DFT results

formula & space group & functional & result \\
\hline
Li$_{2}$CrO$_{3}$ & No. 139 & r²SCAN+U & conventional cell volume (12 atoms) 98.52 Å³; volume per atom 8.210 Å³ \\
ScPdCuGe2 & I-4m2 & rMS-RPBEl & conventional cell volume 165.2 Å³; number of atoms in the cell 10 \\